r2SCAN meta-GGA run on Na₃BO₃ in Pnnm finished: total magnetic moment per atom = 0.00 μB per atom
RPBE run on MnP, (001) film, about 9 Å thick finished: total magnetic moment per atom = 0.92 μB per atom
r2SCAN meta-GGA run on Cd₃PoSe₂ in Imm2 finished: total magnetic moment per atom = 0.00 μB per atom
r2SCAN meta-GGA run on PbMgNa in P6̄2m finished: total magnetic moment per atom = 0.00 μB per atom
r2SCAN meta-GGA run on CuPdLiH₂ in R3m finished: total magnetic moment per atom = 0.00 μB per atom
r2SCAN meta-GGA run on FeRuAl2 in I4/mmm finished: total magnetic moment per atom = 0.00 μB per atom
r2SCAN meta-GGA run on BaPt5Ge3 in Cmcm finished: total magnetic moment per atom = 0.00 μB per atom
DFT (PBE) run on full-Heusler Pd₂MgSb finished: total magnetic moment per atom = 0.00 μB per atom
DFT (PBE) run on CrSeF in I41md finished: total magnetic moment per atom = 1.00 μB per atom
r2SCAN meta-GGA run on CeCoAl6 in P4/mmm finished: total magnetic moment per atom = 0.00 μB per atom
r2SCAN meta-GGA run on Bi₃Ti₃KTe in R3̄m finished: total magnetic moment per atom = 0.00 μB per atom
r2SCAN meta-GGA run on Be₂Pt₃Pd₃Ca₄ in R3̄m finished: total magnetic moment per atom = 0.00 μB per atom
r2SCAN meta-GGA run on BaGe₇P₁₂ in R3̄ finished: total magnetic moment per atom = 0.00 μB per atom
r2SCAN meta-GGA run on TaLiS₂ in P2₁/m finished: total magnetic moment per atom = 0.00 μB per atom
r2SCAN+D4 run on BiSbO₂I₂ in Pmma finished: total magnetic moment per atom = 0.00 μB per atom
DFT (PBE) run on WZr₃ in Pm3̄n finished: total magnetic moment per atom = 0.00 μB per atom